Simulation summary

a film of Nb3Pt on diamond(111) was studied in r2SCAN, where its interface energy per unit area equals 3.69 J/m².
Within r2SCAN, CaMgSn (P-62m) (remark: without LO-TO splitting) is found to have a maximum zone-center phonon frequency (no LO-TO splitting) of 259 cm-1.
AlSbI6 (C2/m) was studied in r2SCAN+rVV10, where its ΔE(VB1–VB2) equals 0.00 eV.
A neutral vacant silver site (Vac_Ag) (site 3 of 7) in Ag14GaGe (Amm2) (32-site supercell, all Δμ = 0 relative to the elemental phases) was studied in HSE06 (remark: doubtful: it includes the strain energy of another functional's geometry), where its energy of formation equals 0.7 eV.
Within PET-OMat-S (machine-learned potential), a neutral vacant zirconium site (Vac_Zr) (14-fold site) in Zr4RhCu3 (R-3m) (32-site supercell, all Δμ = 0 relative to the elemental phases) is found to have an energy of formation of 1.8 eV.
Fe2ZrO5 (Cmcm) was studied in r2SCAN+U, where its atomic volume equals 12 Å^3/atom.
Within r2SCAN with HSE06 band edges, tin-site nickel (Ni_Sn) in Mg2SnGeN4 (Pmn21) is found to have a zero-phonon line for hole capture in charge state -1 of 1.45 eV, a Franck-Condon shift d_FC for capture of a hole by a center of charge -1 of 0.30 eV, an average vibrational quantum for hole capture by a center of charge -1 of 68 meV, a lower limit on the Huang–Rhys factor for hole capture by a center of charge -1 of 4.4, a classical barrier height E_b for nonradiative h⁺ capture at q = -1 of 1.10 eV and a peak photon energy emitted if hole capture by the -1 charge state is radiative of 1.15 eV.
CaLa7Mn8O24 (Pm) was studied in r2SCAN+U, where its heat of formation equals -3.0 eV/atom.
Within N12-SX, CrBrI2 (Ama2) (remark: not the ground state) is found to have a largest single-site spin moment (m_max) of 2.855 Bohr magnetons.
Tb6PdSe5 (C2/m) was studied in r2SCAN, where its bulk modulus B equals 75 GPa.
Within r2SCAN+U, YCoO3 (yttrium cobaltite) (Pnma) is found to have a mass per unit volume of 6.35 g/cm³.
Within r2SCAN, Ga2AlSn (R-3m) is found to have a spectral extent of optical hyperbolicity of 0.00 eV and an interband ε_2 averaged over 800–2500 nm of 77.
Within HSE06, Cs2NiF5 (P4/mmm) (-1.2% strain applied along the [001] axis) is found to have a net spin moment of 0.0 μ_B/atom.
Within r2SCAN+rVV10, Zn3(OH)2Se2 (Fdd2) is found to have a theoretical E_g of 1.1 eV.
SbScSe2Te (Cm) was studied in HSE06+D3(BJ), where its atomic volume equals 26 Å^3/atom.
Ba2Pt4AuIn3 (P-4m2) was studied in r2SCAN, where its imaginary part of the dielectric constant due to interband transitions at 3 eV equals 8.9 and its imaginary part of the dielectric constant due to interband transitions at 5 eV equals 5.0.
Within HSE06, Lu6Si4O17 (P2/c) is found to have an ion-clamped dielectric constant of 3.12, an optical refractive index of 1.77, a double refraction of 0.025, a reflectance in the transparent region below the gap of 0.077 and an α_e of 33.9 Å³ per formula unit.
Within r2SCAN+rVV10 with HSE06 band edges, a vacant zinc site (Vac_Zn) in Sr2ZnSbP (P21/m) (optimal growth conditions for forming the defect) (remark: further charges may be stable) is found to have a defect formation energy at the valence band maximum (q = +2) of 1.54 eV, a defect formation energy at the valence band maximum (q = +1) of 1.58 eV, a defect formation energy at the valence band maximum (q = 0) of 1.55 eV, a defect formation energy at the valence band maximum (q = -1) of 1.81 eV and a defect formation energy at the valence band maximum (q = -2) of 2.27 eV.
C26H10F2N4S2 (P-1) was studied in r2SCAN+rVV10 shifted to the HSE06 gap, where its index of refraction at 589 nm for light polarized 47° from the c-axis equals 1.05, its refractive index n at 21° from [100] (λ = 589 nm) equals 1.01 and its RI at 589 nm (vibration direction 36° from b) equals 2.18.
Within LDA, the Mo3C2 (10-1) surface (C2/m) is found to have a workfunction of 4.7 eV.
Within r2SCAN+U, Zn2CoTa2O8 (C2/c) is found to have a hole effective density of states (Nv) at 300 K of 1.5e+20 per cm³, an energy separation to the next valence band of the same spin of 0.10 eV and an absolute energy difference between the majority- and minority-spin VBMs of 0.31 eV.
spinel FeSc2S4 was studied in r2SCAN, where its pressure coefficient of the band gap dE_g/dP equals -27.1 meV/GPa, its theoretical V(dE_g/dV) equals 2.15 eV, its theoretical logarithmic volume derivative of the minimum direct bandgap equals 1.51 eV, its normalized volume derivative of the magnetic moment, (V/M)(dM/dV) equals 0.08 and its bulk modulus (K) equals 79.4 GPa.
Within r2SCAN, the 121Sb Mössbauer spectrum of VNiSb (P4/nmm) is found to have a Sb isomer shift relative to InSb of 1.39 mm/s, a Sb Mössbauer quadrupole coupling constant e²qQ of 4.25 mm/s, a Sb-site V_zz of -9.69 ×10²¹ V/m² and an antimony electric field gradient (EFG) asymmetry parameter of 0.00.
Within HSE06, Ba3Sr9Bi4Br12 (Pmmm) is found to have an atomic volume of 41 Å^3/atom.
a-Si20C11N27H42 (density 1.879 g/cm³) was studied in r2SCAN+rVV10 (remark: a learned potential made the glass), where its Young's modulus E equals 64.2 GPa, its avg. bond length equals 1.757 Å, its ΔE_form equals -0.548 eV/atom and its P equals 0.34 GPa.
Within DD-RSH-CAM, Al on Hf's site in Li2HfF6 (P-31m) (remark: further charges may be stable) is found to have an ε(+1/0) − E_v of 1.19 eV, an E_c − ε(+1/0) of 12.93 eV, an ε(0/-1) − E_v of 4.70 eV and an E_c − ε(0/-1) of 9.42 eV.
ScInS2 (R-3m) was studied in PBEsol, where its heat of formation equals -1.4 eV/atom.
ZrCoP (P63/mmc) was studied in r2SCAN, where its Bader volume averaged over Zr sites equals 13.2 Å³, its Bader volume averaged over Co sites equals 13.5 Å³ and its Bader volume averaged over P sites equals 17.2 Å³.
Zr on Y's site in delafossite YCuO2 (R-3m) was studied in r2SCAN with HSE06 band edges, where its emission FWHM at 300 K for hole capture in charge state -1 equals 0.53 eV.
Within PBEsol, the bcc vanadium (310) surface is found to have a surface formation energy of 2.8 J/m². Experimentally, V (bcc, Im-3m) has a mean surface energy of 2.5 J/m².
Within WC, VRuCrPt (Pmmm) is found to have a DOS within ~0.2 eV of E_F of 0.984 states/eV per atom and a Fermi velocity averaged over the Fermi surface of 4.007 10⁵ m/s.
Within r2SCAN+rVV10, amorphous Ti62Hf24Lu14 oxide (remark: a learned potential made the glass) is found to have a Cahill–Pohl κ_min at 300 K of 1.1 W/mK, a high-temperature amorphous limit of thermal conductivity (Cahill–Pohl) of 1.3 W/mK, a longitudinal speed of sound of 5.63 km s⁻¹ and a transverse speed of sound of 2.95 km s⁻¹.